Calculated properties

monoclinic Ba3AuN (P21/m, no. 11) was studied in r²SCAN+rVV10, where its resistivity times mean free path along worst axis equals 95.9 ×10⁻¹⁶ Ω m².

Within DFT-r2SCAN, orthorhombic La2Mg4RhAg (Amm2, no. 38) is found to have a unscreened plasma energy of free electrons of 3.00 eV, a least unscreened plasma energy over polarisations of 2.14 eV, a lowest plasmon of 10.99 eV, a plasmonic quality −ε1/ε2 at 633 nm of 0.30, a sunlight absorbed by an opaque piece of 39 % and a daylight through a 10 nm film of 26 %.

Within r²SCAN+rVV10, K2PdVS4 (Fddd) is found to have a mean Bader charge (K) of 0.84 e, a mean Bader charge (Pd) of 0.13 e, a mean Bader charge (V) of 1.53 e and a mean Bader charge (S) of -0.83 e.

Y6WO12 (R-3) was studied in DFT-HSE06, where its theoretical band gap equals 4.7 eV.

monoclinic CaIn2F8 (C2/m, no. 12) was studied in DFT-r2SCAN, where its quadrupole coupling size (In) equals 168 MHz and its highest NQR line (In) equals 28.0 MHz.

Within r²SCAN+SOC, tetragonal AgHg2InTe4 (I-42m, no. 121) (remark: The undoped crystal's own electrons and holes change the coefficient by 10 μV/K or more up to 10¹⁹ per cm³ at 300 K, up to 10¹⁹ at 600 K and up to 10²⁰ at 900 K, and the second set's often at heavier doping and lower temperature too. Those values, of which some even have their sign reversed, hang on the gap, and on giving electrons and holes the same relaxation time. r2SCAN usually makes a gap too narrow. HSE06 gives these bands a gap of 0.25 eV) is found to have a undoped conductivity over relaxation time (300 K) of 0.43 ×10¹⁸ per Ω m s, a undoped conductivity over relaxation time (600 K) of 1.2 ×10¹⁸ per Ω m s and a undoped conductivity over relaxation time (900 K) of 2.2 ×10¹⁸ per Ω m s.

The (10-10) surface of Zr2Ta3Ir (P63/mmc) (ending in Zr2Ta over 2 Ta) was studied in DFT-r2SCAN, where its surface energy equals 2.5 J/m².

monoclinic ZrS2Cl2 (C2/m, no. 12) was studied in r²SCAN+rVV10, where its formation energy equals -1.7 eV per atom.

Within DFT-r2SCAN, baddeleyite (ZrO2) is found to have a mean phonon frequency (Zr) of 233 cm-1 and a mean phonon frequency (O) of 446 cm-1.

cubic Cs2KAsF6 (Fm-3m, no. 225) was studied in DD-RSH-CAM, where its theoretical smallest direct gap equals 8.554 eV.

monoclinic YPu2I6 (C2/m, no. 12) was studied in r²SCAN+rVV10, where its states at Fermi level with spin-orbit coupling equals 0.71 per eV per atom.

Within r²SCAN+rVV10, monoclinic In3Se4 (C2/m, no. 12) is found to have an elastic constant (C11) of 75.2 GPa, an elastic constant (C12) of 31.2 GPa, an elastic constant (C13) of 34.0 GPa, an elastic constant (C22) of 91.7 GPa, an elastic constant (C23) of 29.3 GPa and an elastic constant (C33) of 83.2 GPa.